When amorphous C58H42 (density 1.698 g/cm³) is calculated with r2SCAN+rVV10 (remark: a learned potential made the glass), the Young's modulus is 92.844 GPa, the mean coordination is 3.344, the mean bond length is 1.459 Å, the formation energy is 0.122 eV/atom and the pressure is 3.540 GPa.

When amorphous Si43N40H10O7 (density 2.879 g/cm³) is calculated with r2SCAN+rVV10 (remark: a learned potential made the glass), the Young's modulus is 213 GPa, the mean bond length is 1.800 Å, the formation energy is -1.01 eV/atom and the pressure is 1.0 GPa.